{"compound": "cubic dysprosium oxide", "system": "P incorporated on the O sublattice, in the growth that favours it most", "method": "r²SCAN with HSE06 band edges", "remark": "further charges may be stable", "defect formation energy of the +3 charge state for EF at the valence band edge [eV]": -4.60, "defect formation energy of the +2 charge state for EF at the valence band edge [eV]": -1.87, "defect formation energy of the +1 charge state for EF at the valence band edge [eV]": 0.02, "defect formation energy of the 0 charge state for EF at the valence band edge [eV]": 3.59, "defect formation energy of the -1 charge state for EF at the valence band edge [eV]": 6.79}
{"compound": "Ga3AlN4", "space_group": "Cm", "system": "Ni on Ga's site, site 2a at 0 0 0, in the growth that favours it most", "method": "r²SCAN with HSE06 band edges", "remark": "further charges may be stable", "defect formation energy of the +3 charge state for EF at the valence band edge [eV]": 3.17, "defect formation energy of the +2 charge state for EF at the valence band edge [eV]": 2.76, "defect formation energy of the 0 charge state for EF at the valence band edge [eV]": 3.31, "defect formation energy of the -1 charge state for EF at the valence band edge [eV]": 5.56, "defect formation energy of the -2 charge state for EF at the valence band edge [eV]": 9.87}
{"compound": "LiBaAs", "space_group": "P-6m2", "system": "interstitial Ba, in the growth that favours it most", "method": "r²SCAN+rVV10 with HSE06 band edges", "remark": "further charges may be stable", "defect formation energy of the +2 charge state for EF at the valence band edge [eV]": 1.12}
{"compound": "α-SnSe", "space_group": "Pnma", "system": "In on Sn's site, in the growth that favours it most", "method": "r²SCAN+rVV10 with HSE06 band edges", "defect formation energy of the +1 charge state for EF at the valence band edge [eV]": 0.40, "defect formation energy of the 0 charge state for EF at the valence band edge [eV]": 0.66, "defect formation energy of the -1 charge state for EF at the valence band edge [eV]": 0.99}